First-principles data

Within r²SCAN, Mg<sub>3</sub>CuAu<sub>6</sub> (P2<sub>1</sub>/m) is found to have a worst-axis ρ<sub>0λ</sub> of 20.0 ×10⁻¹⁶ Ω m².

YScO<sub>3</sub>(110) (Pnma)/MoS<sub>2</sub>(0001) (P6<sub>3</sub>/mmc) was studied in r2SCAN+rVV10, where its ideal work of separation equals 0.40 J/m2, its minimum interfacial distance equals 2.99 angstrom and its interface dipole potential step ΔV equals -0.37 eV.

In<sub>3</sub>AsS<sub>3</sub> (Cm) was studied in GW (G0W0 from r2SCAN), where its computed minimum direct energy gap equals 1.471 eV and its median energy of optical excitations equals 5.877 eV.

MnRh (Cmmm) was studied in r²SCAN, where its mean Bader basin volume V<sub>Bader</sub> of Mn equals 10.8 Å3 and its mean Bader basin volume V<sub>Bader</sub> of Rh equals 16.8 Å3.

K<sub>2</sub>Cu<sub>2</sub>Te<sub>5</sub> (Cmcm) was studied in r2SCAN+rVV10, where its absorptive part of the interband relative permittivity at 3 eV equals 5.4 and its absorptive part of the interband relative permittivity at 5 eV equals 8.6.

HoRuGa<sub>3</sub> (Pm-3m) was studied in r²SCAN, where its ω<sub>p</sub> equals 3.58 eV, its Fermi velocity v<sub>F</sub> (rms) equals 5.03 ×10⁵ m/s and its product of electrical resistivity ρ and carrier mean free path λ equals 20.7 ×10⁻¹⁶ Ω m².

Within r²SCAN, IrPdZnAl (P4mm) is found to have a magnitude of the Zn quadrupole coupling constant of 1.60 MHz, a highest pure quadrupole resonance frequency of zinc of 0.481 MHz, an EFG V<sub>zz</sub> (Al) of 0.31 ×10²¹ V/m², an aluminum electric field gradient (EFG) asymmetry parameter of 0.00, a magnitude of the Al quadrupole coupling constant of 1.09 MHz and a highest pure quadrupole resonance frequency of aluminum of 0.327 MHz.

Na2NiMnO4 (P2/m) was studied in r2SCAN+U shifted to the HSE06 gap, where its refractive index in the long-wavelength limit equals 2.15, its ε<sub>∞</sub> equals 4.61, its 589 nm refractive index equals 2.28, its double refraction at long wavelengths equals 0.283, its Δn at 589 nm equals 0.369 and its photon energy hν at the 1 per micron onset of direct absorption equals 2.72 eV.

OF<sub>2</sub> (Aea2) was studied in the Bethe-Salpeter equation for an X-ray absorption spectrum (on r2SCAN's bands), where its O K-edge XANES first-peak cross section (BSE) equals 10.47 Mb.

Mg<sub>3</sub>B<sub>2</sub>N<sub>4</sub> (P2/c) was studied in r²SCAN, where its volume per atom equals 14.4 Å3/atom.

Within HSE06@PBE, TlInB<sub>2</sub>O<sub>6</sub> (R-3) is found to have a computed minimum direct energy gap of 3.785 eV.

Within optB88-vdW, Pb<sub>3</sub>Cd<sub>2</sub>S<sub>5</sub> (I4/mmm) (remark: doubtful: it includes the strain energy of another functional's geometry) is found to have a ΔE<sub>f</sub> of -0.68 eV atom⁻¹.